First-principles data

formula  space group  theory  result
AlSiTe₃  P3̄1m  r2SCAN+rVV10  unit-cell volume 291.6 Å³; number of atoms in the cell 10; volume per atom 29.16 Å³
MgDy2Mn2  P4/mbm  DFT-PBE  unit-cell volume (10 atoms) 222.6 Å³; volume per atom 22.26 Å³
ZrTiSi  P4/nmm  DFT (r2SCAN)  unit-cell volume 106.3 Å³; number of atoms in the cell 6
Ta₄Co₂C  Fd3̄m  DFT (r2SCAN)  unit-cell volume 1571 Å³; number of atoms in the cell 112